Within r²SCAN, NiRh3B2 [C2/m] is found to have a product of resistivity and electron mean free path along the least favourable axis of 12.2 ×10⁻¹⁶ Ω m².
Within r²SCAN, Mo2Fe3Co [P6_3/mmc] is found to have a product of resistivity and electron mean free path along the least favourable axis of 15.5 ×10⁻¹⁶ Ω m² and a spin polarization P of the electric current of 24 %.
Within r2SCAN+rVV10, Ag5Sn2Se7 [C2] is found to have a product of resistivity and electron mean free path along the least favourable axis of 77.7 ×10⁻¹⁶ Ω m².
Ti5MoFe4 [P4/mmm] was studied in r²SCAN, where its product of resistivity and electron mean free path along the least favourable axis equals 34.5 ×10⁻¹⁶ Ω m².
Ni2AlSi [P4/mmm] was studied in r²SCAN, where its product of resistivity and electron mean free path along the least favourable axis equals 15.5 ×10⁻¹⁶ Ω m².
Within r²SCAN, Zr4FeGa [P4/mcc] is found to have a product of resistivity and electron mean free path along the least favourable axis of 24.9 ×10⁻¹⁶ Ω m² and a spin polarization P of the electric current of 3 %.
Within r²SCAN, La2Ir4ZnSb3 [P-4m2] is found to have a product of resistivity and electron mean free path along the least favourable axis of 50.3 ×10⁻¹⁶ Ω m².
CaYPd4Ga2 [P-6m2] was studied in r²SCAN, where its product of resistivity and electron mean free path along the least favourable axis equals 20.0 ×10⁻¹⁶ Ω m².
BaMg4Ag4 [I4/m] was studied in r²SCAN, where its product of resistivity and electron mean free path along the least favourable axis equals 18.8 ×10⁻¹⁶ Ω m².
Ba2CaPt7Al2 [R-3m] was studied in r²SCAN, where its product of resistivity and electron mean free path along the least favourable axis equals 32.7 ×10⁻¹⁶ Ω m².
TiFeAl [Cmcm] was studied in r²SCAN, where its product of resistivity and electron mean free path along the least favourable axis equals 17.2 ×10⁻¹⁶ Ω m² and its spin polarization P of the electric current equals 52 %.
La8Cu2Au [C2/m] was studied in r²SCAN, where its product of resistivity and electron mean free path along the least favourable axis equals 38.9 ×10⁻¹⁶ Ω m².
W2RuB2 [Immm] was studied in r²SCAN, where its product of resistivity and electron mean free path along the least favourable axis equals 21.7 ×10⁻¹⁶ Ω m².
Within r²SCAN, ScZr5 [P-62m] is found to have a product of resistivity and electron mean free path along the least favourable axis of 21.9 ×10⁻¹⁶ Ω m².
CoRh3Pt12 [P4/mmm] was studied in r²SCAN, where its product of resistivity and electron mean free path along the least favourable axis equals 9.24 ×10⁻¹⁶ Ω m² and its spin polarization P of the electric current equals -1 %.
Ti2MoGe [P4/mmm] was studied in r²SCAN, where its product of resistivity and electron mean free path along the least favourable axis equals 19.0 ×10⁻¹⁶ Ω m².
Within r²SCAN, KAu4In2 [I4/mcm] is found to have a product of resistivity and electron mean free path along the least favourable axis of 29.0 ×10⁻¹⁶ Ω m².
Within r²SCAN, Pd5Zn [Cmmm] is found to have a product of resistivity and electron mean free path along the least favourable axis of 12.4 ×10⁻¹⁶ Ω m² and a spin polarization P of the electric current of 10 %.
Within r²SCAN, VPt6Zn [P4/mmm] is found to have a product of resistivity and electron mean free path along the least favourable axis of 16.8 ×10⁻¹⁶ Ω m².
Within r²SCAN, Ba6PdAg5 [Cmmm] is found to have a product of resistivity and electron mean free path along the least favourable axis of 17.5 ×10⁻¹⁶ Ω m².
Y2ScPdGa3Ge2 [Amm2] was studied in r²SCAN, where its product of resistivity and electron mean free path along the least favourable axis equals 22.8 ×10⁻¹⁶ Ω m².
ZrTi2Pd8 [C2/m] was studied in r²SCAN, where its product of resistivity and electron mean free path along the least favourable axis equals 23.2 ×10⁻¹⁶ Ω m².
Mg11Ni4Sn9 [Cmmm] was studied in r²SCAN, where its product of resistivity and electron mean free path along the least favourable axis equals 19.8 ×10⁻¹⁶ Ω m².
Au8Sn2Si [C2/m] was studied in r²SCAN, where its product of resistivity and electron mean free path along the least favourable axis equals 16.3 ×10⁻¹⁶ Ω m².